DFT results

Calculations on orthorhombic intermetallic ZrCo5 [Cmmm, no. 65] with LDA (remark: doubtful: it includes the strain energy of another functional's geometry) yield an energy per atom referenced to the F-43m structure of 34.21 meV per atom.